We ran Boltzmann equation in r²SCAN+U on monoclinic Cu2NiSiO5 (C2/c) (temperature: 300, grain: 20) and found that its mean phonon Γ/ω at 300 K (r2SCAN+U BTE) is 3.26 % and its relative contribution of phonon coherences to the lattice thermal conductivity at 300 K (BTE, r2SCAN+U) is 16.17 %.